Calculations on TaIr8As23 (No. 6) with r²SCAN yield a conventional cell volume (32 atoms) of 624.0 Å³ and a volume per atom of 19.50 Å³. With r2SCAN+rVV10, we obtain for Ru4PtNi (No. 156) a cell volume V (6 atoms) of 79.74 Å³. Calculations on Mn(BF4)F2 (No. 2) with r2SCAN+U+rVV10 yield a conventional cell volume of 187.8 Å³ and a number of formula units Z of 2. With HSE06+D3, we obtain for wurtzite beryllium telluride a conventional cell volume (Z = 2) of 85.04 Å³ and a volume per atom of 21.26 Å³. With PET-OMat-S (machine-learned potential), we obtain for NiCu2Zn (No. 225) a unit cell volume of 191.7 Å³ and a number of atoms in the cell of 16. Calculations on In3GaS4 (No. 63) with HISS yield a volume of the unit cell (32 atoms) of 837.0 Å³ and a volume per atom of 26.16 Å³. With CHGNet 0.3.0 (machine-learned potential), we obtain for BaCaTi2O6 (No. 123) a unit cell volume of 124.5 Å³ and a number of formula units Z of 1. Calculations on Na2Be4(B2O5)(BO3)2 (P1) with revPBE yield a unit cell volume of 1707 Å³, a number of formula units Z of 8 and a volume per atom of 10.16 Å³.